First-principles data

In5Zn (Pmma); DFT (LDA); density of states within about 0.4 eV of the Fermi level: 0.425 states/eV per atom
RbK2UCl6 (R3); DFT-HSE06; computed band gap: 3.07 eV
WNi6Rh (I4/mmm); DFT-r2SCAN; electrons per atom (filled shells, W 5d): 4.9; band centre from the Fermi level (filled shells, W 5d): -3.90 eV; electrons per atom (filled shells, Ni 3d): 8.8; band centre from the Fermi level (filled shells, Ni 3d): -2.11 eV; electrons per atom (filled shells, Rh 4d): 8.3; band centre from the Fermi level (filled shells, Rh 4d): -3.86 eV
Li2CuSb (F-43m); DFT-r2SCAN; mean electron mass: 0.48 m_e
TaMn2 Laves phase; PBEsol+DMFT at 600 K with a fixed double counting; magnetic ions' share of the states at the poorer edge of the gap by DMFT, taken as 0 if there is no gap or a wide band sets it: 0.00 %
InSe3 (P1), F at the Se position, Wyckoff position 1a (0.56, 0.9, 0.86); DD-RSH-CAM; transition level above valence band (+1/-1): 0.79 eV; transition level below conduction band (+1/-1): 0.79 eV
FeSi2 (Cmce), -3% biaxial strain in the (100) plane; DFT-PBEsol (remark: doubtful: two programs disagree under PBEsol); mean electron mass: 4.46 m_e
Tl3CePm2S6 (C2/m); r2SCAN+rVV10; electron density of states mass: 6.1 m_e; effective density of conduction states at 300 K: 3.7e+20 per cm³; distance to the next conduction band of its spin: 0.00 eV; distance to the conduction bottom of the other spin: 0.15 eV; hole density of states mass: 20 m_e; effective density of valence states at 300 K: 2.2e+21 per cm³